| Compound | Space group | Theory | Result |
|---|---|---|---|
| Mg2Zn4Se4STe | No. 1 | r²SCAN | unit cell volume (Z = 1) 291.3 Å³ |
| Mg6Co2Ag | P-3m1 | r²SCAN | unit cell volume 161.2 Å³; number of atoms in the cell 9; volume per atom 17.91 Å³ |
| Eu3GeSi | No. 65 | PBE+U | unit cell volume 603.8 Å³; number of formula units Z 4 |
| SnSi5C6 | No. 156 | GFN1-xTB (tight binding) | unit cell volume (12 atoms) 139.1 Å³ |
| Lu15Co16Ni17 | No. 216 | r²SCAN | unit cell volume 2765 Å³; number of atoms in the cell 192 |
| Mg3Cd2BeS3Te3 | No. 8 | PET-OMat-S+D3(BJ) (machine-learned potential) | unit cell volume 627.2 Å³; number of formula units Z 2 |
| Ba2SrZn | P4/mmm | rMS-RPBEl | unit cell volume (Z = 1) 194.4 Å³; volume per atom 48.61 Å³ |
| Os2Si3 | No. 116 | r²SCAN+rVV10 | unit cell volume (Z = 4) 279.0 Å³; volume per atom 13.95 Å³ |
| beta′-CdAg | - | PET-OMAD-S (machine-learned potential) | unit cell volume 36.20 Å³; number of formula units Z 1 |
| NaSnN | P63mc | GGA-PBEsol | unit cell volume 103.9 Å³; number of atoms in the cell 6 |
| YSc2Rh | No. 62 | r²SCAN | unit cell volume 372.2 Å³; number of atoms in the cell 16; volume per atom 23.26 Å³ |
| NH6AsO4 | No. 122 | vdW-DF3-opt2 | unit cell volume 448.8 Å³; number of formula units Z 4; volume per atom 9.350 Å³ |
| La6Co2Ga | No. 71 | r²SCAN | unit cell volume 1014 Å³; number of atoms in the cell 36; volume per atom 28.18 Å³ |
| HNiOCl | No. 186 | r²SCAN+rVV10 | unit cell volume 95.76 Å³; number of atoms in the cell 8 |
| PbHfO3 | No. 160 | r²SCAN+rVV10 | unit cell volume (hexagonal axes) 213.6 Å³; number of formula units Z 3 |
| ZrRu2Ge | P4/mmm | r²SCAN | unit cell volume (Z = 1) 61.03 Å³ |
| LaYMo2C3 | No. 8 | r²SCAN | unit cell volume (14 atoms) 222.6 Å³ |
| AgPtF6 | No. 15 | r²SCAN | unit cell volume (32 atoms) 432.0 Å³ |
| Sc3GaN2 | P63/mmc | PET-OMat-S (machine-learned potential) | unit cell volume 174.0 Å³; number of formula units Z 2 |
| In5NP3Sb | No. 8 | PET-OMAD-S (machine-learned potential) | unit cell volume 496.7 Å³; number of atoms in the cell 20; volume per atom 24.83 Å³ |
| Li2TlICl2 | I-42m | WC | unit cell volume 637.1 Å³; number of atoms in the cell 24 |
| Zn3(OH)2S2 | Fdd2 | r²SCAN+rVV10 | unit cell volume (Z = 8) 990.7 Å³; volume per atom 13.76 Å³ |
| Hf3TiS8 | No. 121 | PET-OMAD-S (machine-learned potential) | unit cell volume 469.6 Å³; number of formula units Z 2 |
| TaTiN | No. 129 | MACE-MPA-0 (machine-learned potential) | unit cell volume (6 atoms) 76.42 Å³ |
| FeRuSi3 | No. 14 | r²SCAN | unit cell volume 507.2 Å³; number of atoms in the cell 40; volume per atom 12.68 Å³ |
| YNi2 | Fd-3m | r²SCAN | unit cell volume (Z = 8) 361.5 Å³ |
| V2Sn | No. 139 | r²SCAN | unit cell volume 94.00 Å³; number of atoms in the cell 6 |
| Cs2MgIBr3 | No. 71 | vdW-DF-C09 | unit cell volume 540.2 Å³; number of formula units Z 2 |
| PbSrPt2O6 | No. 187 | r²SCAN | unit cell volume 142.4 Å³; number of formula units Z 1 |
| cubic CdS | No. 216 | r²SCAN, at 300 K with vibrations | unit cell volume (Z = 4) 204.2 Å³ |
| RhSbO4 | No. 109 | GGA-PBEsol | unit cell volume (Z = 4) 267.9 Å³ |
| K2AgGaF6 | Fm-3m | PET-OMat-S+D3(BJ) (machine-learned potential) | unit cell volume 635.9 Å³; number of atoms in the cell 40; volume per atom 15.90 Å³ |